| crystal | space group | system | functional | frequency below which heat is carried (50%) [cm-1] | frequency below which heat is carried (90%) [cm-1] |
|---|---|---|---|---|---|
| ordered In₀.₅Ga₀.₅As₀.₅P₀.₅ | R3m, no. 160 | at 600 K | r2SCAN+rVV10 | 44 | 102 |
| 1T-ZrSe2 | P-3m1 | at 300 K | r2SCAN+rVV10 | 47 | 127 |
| PbTi₃O₇ | P2₁/m, no. 11 | at 300 K | r2SCAN | 69 | 347 |
| Cu₂HgGeTe₃S | Cm, no. 8 | at 300 K | r2SCAN+rVV10 | 21 | 73 |
| Cs₂Mo₃O₉(SeO₃) | P6₃, no. 173 | at 300 K | r2SCAN | 57 | 269 |
| Sr2ZnCoO2Se2 | P3m1 | at 600 K | r2SCAN | 62 | 137 |
| Ti3AlC4 | Pm-3m | at 300 K | r2SCAN | 155 | 316 |
| VWSe₂S₂ | P-6m2, no. 187 | at 300 K | r2SCAN+rVV10 | 89 | 135 |
| low-temperature CrI₃ | - | at 600 K | r2SCAN+U+rVV10 | 33 | 84 |
| ZrGeSe₃S | Cmc2₁, no. 36 | at 300 K | r2SCAN+rVV10 | 51 | 106 |
| Cu2InGaSe4 | I-42m | at 300 K | r2SCAN | 28 | 70 |
| NiSO4 | Cmcm | at 600 K | r2SCAN+U | 102 | 253 |
| ordered CdGe₀.₅Si₀.₅P₂ | I-4, no. 82 | at 300 K | r2SCAN | 35 | 72 |
| SrV₂O(PO₄)₂ | Pnma, no. 62 | at 300 K | r2SCAN+U | 65 | 321 |
| Nd₃BeCrS₇ | P6₃, no. 173 | at 600 K | r2SCAN | 39 | 154 |
| ordered BeSnAs₀.₅P₁.₅ | C2, no. 5 | at 600 K | r2SCAN | 55 | 98 |
| Sr₂MnTiO₆ | P4/mmm, no. 123 | at 600 K | r2SCAN+U | 161 | 385 |
| double perovskite Sr₂CoNbO₆ | Fm-3m, no. 225 | at 300 K | r2SCAN+U | 124 | 353 |
| chalcopyrite AgAlTe₂ | - | at 300 K | r2SCAN+rVV10 | 21 | 82 |
| Sm₃GaO₆ | Cmc2₁, no. 36 | at 600 K | r2SCAN | 52 | 146 |
| epsilon-In₂S₃ | - | at 300 K | r2SCAN | 39 | 121 |
| CuBSeS | Cc | at 300 K | r2SCAN | 46 | 96 |
| CaSnTeO₆ | P312, no. 149 | at 300 K | r2SCAN | 78 | 177 |
| LiInSi2O6 | C2/c | at 300 K | r2SCAN | 73 | 228 |